HSE06 gives BiCo3O8 (bismuth cobalt oxide) [C2/m] a calculated least direct gap of 2.38 eV and a calculated band gap with spin-orbit coupling of 2.37 eV.
r²SCAN gives the Eu-Au-In compound EuAuIn2 [Cmcm] (remark: the magnetic order is undecided) a largest atomic moment of 6.85 μB, a magnetisation of 0.84 T, a size of the spin polarisation at Fermi level of 24 % and a lead of parallel spins over the best other order of 2 meV per magnetic atom.
r²SCAN gives ZrAl3-type Pd3Mn a nearest neighbours (Mn–Pd) of 2.75 Å and a nearest neighbours (Pd–Pd) of 2.76 Å.
r²SCAN+rVV10 shifted to the HSE06 gap predicts that TaNSe [R-3m] has a calculated onset above band gap of 0.67 eV, an onset of direct absorption at 10 per μm of 1.52 eV, a direct absorption at 589 nm of 15 per μm and an efficiency of an ideal solar cell 0.5 μm thick by direct absorption of 11.8 %.